First-principles data

Q: What does G0W0 from r2SCAN give for Rb2S2 (space group Immm)?
A: The calculated smallest vertical QP gap minus fundamental QP gap (G₀W₀ without e–h interaction) is 0.24 eV.

Q: What does G0W0 from r2SCAN give for Ca(OH)Br (space group P6$_{3}$mc, no. 186)?
A: The calculated smallest vertical QP gap minus fundamental QP gap (G₀W₀ without e–h interaction) is 0.00 eV.